Calculations on FeAlSi [I4mm, #107] (pair: Al Si) with a learned potential, in random cells that it relaxed and DFT didn't yield an E_ord (MLIP energies, cells relaxed with the MLIP and not DFT) of 23 meV per atom.